HSE predicts that AlScY<sub>2</sub>N<sub>4</sub> [Pmmm, orthorhombic] has a volume of the unit cell of 99.64 Å³ and a number of formula units Z of 1.
r²SCAN+rVV10 gives SnAg<sub>2</sub>Te<sub>3</sub> [P-3m1, trigonal] a cell volume V of 157.4 Å³ and a number of atoms in the cell of 6.
SCAN gives Ga<sub>2</sub>Pt<sub>3</sub>Sr [P6/mmm, hexagonal] a conventional cell volume (Z = 1) of 106.5 Å³ and a volume per atom of 17.76 Å³.
PET-MAD-S 1.6+D3(BJ) (machine-learned potential) gives LaFBrI [R3m, rhombohedral] a conventional cell volume (hexagonal axes, 12 atoms) of 346.6 Å³.
HSE06+D3(BJ) predicts that Sc<sub>4</sub>Se<sub>3</sub>SCl<sub>4</sub> [Fmm2, orthorhombic] has a cell volume V (48 atoms) of 1118 Å³.
LDA gives MoHf<sub>2</sub>Cd [P4/mmm, tetragonal] a volume of the conventional unit cell of 74.44 Å³ and a number of atoms in the cell of 4.
r²SCAN gives Sc4B [Cmcm] a conventional cell volume (Z = 4) of 411.0 Å³ and a volume per atom of 20.55 Å³.
GGA-PBE predicts that SnMgO<sub>3</sub> [C2/m, monoclinic] has a volume of the unit cell (20 atoms) of 263.1 Å³.